crystal & space group & functional & electron mean free path (EMFP) at 300 K [nm] \\
\hline
ZrNi$_{4}$Cu & No. 216 & r2SCAN meta-GGA & 8.837 \\